Computed values

| Formula | Symmetry | Case | Theory | Remark | Result |
|---|---|---|---|---|---|
| monoclinic BiN2F3 | P2_1/m | - | r2SCAN+rVV10 shifted to the HSE06 gap | - | photon energy at which the direct absorption coefficient reaches 1 μm⁻¹ 6.39 eV; theoretical onset–gap separation (E_onset − E_gap) 0.09 eV; photon energy at which the direct absorption coefficient reaches 10 μm⁻¹ 6.53 eV; coefficient of direct absorption for 589 nm light 0.00 per μm; photovoltaic efficiency limit of a 0.5 μm film from direct optical transitions 0.0 % |
| C2/m TiO(20-1) on Fm-3m Al(100), fit 2 | - | - | r2SCAN+rVV10 | - | work of separation (WoS) 2.32 J m-2; shortest nearest-neighbour distance across the interface 2.50 angstrom; CPD -1.32 eV |
| InTi2N2 | P4/nmm | - | DFT (r2SCAN) | - | formation energy per atom -1.42 eV per atom |
| tetragonal Ni14WMg | P4/mmm | - | DFT (r2SCAN) | - | total ms (with SOC) 6.74 μB per formula unit |
| rhombohedral Al4CdP4Te | R3m | - | DFT (r2SCAN) | without LO-TO splitting | maximum zone-center phonon frequency (no LO-TO splitting) 453 cm⁻¹ |
| tetragonal Ni9TiSc2 | P4/mmm | - | r2SCAN + spin-orbit coupling | - | spin magnetisation 0.08 T |
| monoclinic Y2OS2 | P2_1/c | one oxygen and one sulfur atom with their lattice sites swapped, charge: 0 | DFT (r2SCAN) | - | antisite pair formation energy (nearby sites) 2.37 eV |
| orthorhombic PdLaGe2 | Immm | - | DFT (r2SCAN) | - | 450 nm reflectance 48 %; 550 nm reflectance 48 %; 633 nm reflectance 51 %; 650 nm reflectance 51 % |
| HfTi3Co2Au2 | Cm | - | DFT (r2SCAN) | - | DOS within ~0.4 eV of EF 0.754 states/eV per atom |
| rhombohedral ZrPdF6 | R-3 | - | hybrid DFT (HSE06) | - | ε∞ 2.39; index of refraction 1.55; optical anisotropy Δn 0.030; optical reflectivity at photon energies below Eg 0.046; electronic polarisability 9.31 Å³ per formula unit |
| alpha-mercury(I) molybdate | - | at 600 K | r2SCAN+rVV10 | - | v_median of heat carriers along the axis of smallest κ 0.91 km s⁻¹; median phonon scattering time for heat-carrying modes in the direction of poorest heat conduction 6.2 ps |
| RbI3 | Pnma | Te on I's site, site 4c at 0.13 0.25 0.54 | r2SCAN+rVV10 with HSE06 band edges | further charges may be stable | zero-phonon line energy E_ZPL for capture of an electron by the defect with charge 0 1.60 eV; E_rel (e⁻ capture at q = 0) 0.59 eV; average phonon energy ⟨ħω⟩ for electron trapping at a defect of charge 0 9 meV; lower limit of the Huang-Rhys parameter for electron capture at q = 0 69.4; classical NMP barrier (e⁻ capture, initial charge state 0) 0.43 eV; emission maximum assuming radiative electron capture by a center of charge 0 1.01 eV |
| tetragonal Be4Cu | I4/m | - | DFT (r2SCAN) | - | bulk modulus K 139 GPa |
| tetragonal CdBeGe2P4 | I-4 | Al replacing Ge (AlGe), site 2b at 0 0 0.5 | r2SCAN with HSE06 band edges | - | (0/−1) thermodynamic transition level above the valence band edge 0.04 eV; (0/−1) thermodynamic transition level below the conduction band edge 1.68 eV |
| Ga2Al2As3Sb | C2 | - | GFN1-xTB (tight binding) | - | atomic volume 23.9 Å3/atom |
| Cmcm Y3Ge4(001)/Cmc2_1 Ge2ON2(110) interface, coincidence cell 2 | - | - | r2SCAN+rVV10 with HSE06 band edges | this method failed a lab check: a barrier's change between two metals on one substrate | n-type barrier height 1.32 eV; p-type barrier height 3.13 eV |
| tetragonal InPd3La2Si4 | P-4m2 | - | DFT (r2SCAN) | - | theoretical VBM–CBM gap 0.00 eV |
| orthorhombic Sn2PtAc | Cmcm | tin-119 Mössbauer spectra | DFT (r2SCAN) | - | average Mössbauer isomer shift (IS) referenced to CaSnO3 or SnO2 1.80 mm/s |
| Cd0.486Zn0.514Te | F-43m | random alloy | r2SCAN+rVV10 | - | atomic volume 31.1 Å3/atom |
| SmBS3 | Pna21 | at 600 K | DFT (r2SCAN) | - | 50% thermal conductivity accumulation frequency 38 cm⁻¹; 90% thermal conductivity accumulation frequency 92 cm⁻¹ |
| GdMnGe2O7 | Cmme | - | r2SCAN+U shifted to the HSE06 gap | - | long-wavelength index of refraction 1.95; ε∞ 3.81; n at 589 nm 1.99; long-wavelength birefringence 0.117; birefringence value (Δn) at λ = 589 nm 0.129; reciprocal dispersive power 34 |
| rhombohedral La2Rb2S3 | R-3m | (0001) face | r2SCAN+rVV10 | - | E_surf 0.21 J m-2 |
| Ccce AuSn4(001)/I4_1/amd terbium phosphate (110) interface | - | - | r2SCAN+rVV10 | this method failed a lab check: work of separation | work of separation (WoS) 0.35 J m-2 |
| orthorhombic NbGd3O7 | Cmcm | - | DFT (r2SCAN) | - | energy above the ground-state hull 0.0 meV/atom; cohesion energy 7.05 eV per atom; theoretical density 7.49 g/cc |